Simulation summary

Task: estimate the HSE06 result for Al on In's site next to Zr on In's site in bixbyite In2O3 (space group Ia-3).
Answer: net spin moment (charge +1) 0 μB